DFT results

Within rev-vdW-DF2, NaAsS2 (space group P21/c) is found to have a unit-cell volume (16 atoms) of 369.9 Å³.
Within PET-OMat-S (machine-learned potential), BaIn4As2 (space group C2/m) is found to have a unit-cell volume (14 atoms) of 411.5 Å³.